Within r2SCAN+rVV10, Ba3Sn2N2 (P2_1/m) is found to have a CIE L* of 64, a CIE a* of 3, a CIELAB yellow-blue coordinate b* of 1 and a chroma (C*_ab) of 3.
Within HSE06 hybrid DFT, CoAg3Zn4(1 1 0) (P4/mmm) (6.0 Å thick) is found to have a degree of spin polarisation around E_F of -6.71 % and a largest local magnetic moment (spin contribution) of 1.896 μB.
Cs2NiF5 (P4/mmm) was studied in HSE06 hybrid DFT, where its calculated energy gap equals 3.69 eV.
Within r2SCAN meta-GGA, KNb5O13 (Pbcm) is found to have a r2SCAN band gap before spin-orbit correction of 2.98 eV.
HfZnAl2 (P4/mmm) was studied in Eliashberg theory (on r2SCAN's linear response, with PBEsol's spin-orbit correction), where its Sommerfeld coefficient γ (r2SCAN, SOC-corrected where applicable) equals 2.61 mJ/(mol K²), its anisotropic Eliashberg Tc with the r2SCAN functional (incl. SOC correction, if any) equals 0.0 K, its electron-phonon coupling constant λ equals 0.19, its superconducting critical temperature T_c from the isotropic Eliashberg equations equals 0.0 K, its λ_ep⟨(ħω)²⟩ in r²SCAN, including any correction for spin–orbit coupling equals 130 meV² and its Allen-Dynes logarithmic average frequency ω_ln (r2SCAN, any SOC correction included) equals 21.6 meV.
Sr5CaSe6 (C2/m) was studied in r2SCAN+rVV10 shifted to the HSE06 gap, where its static index of refraction (electronic only) equals 2.18, its electronic part of the relative permittivity (ε_el) equals 4.77, its refractive index at a wavelength of 589 nm equals 2.29, its long-wavelength refractive-index anisotropy equals 0.000, its birefringence value (Δn) at λ = 589 nm equals 0.000 and its V-number equals 15.
Ta7Nb (I4/mmm) was studied in r2SCAN meta-GGA, where its mean Bader atomic volume of tantalum equals 18.2 Å³ and its mean Bader atomic volume of niobium equals 16.9 Å³.
Within r2SCAN+rVV10, CaAgBi2 (P4/mmm) is found to have an unscreened intraband plasma energy of 7.47 eV, a smallest principal value of unscreened ħω_p of 5.33 eV, a lowest plasmon excitation energy of 11.67 eV, a LSPR quality factor −ε′/ε″ (λ = 633 nm) of 0.80, a solar absorptance of an opaque sample of 29 % and a daylight transmission at 10 nm thickness of 39 %.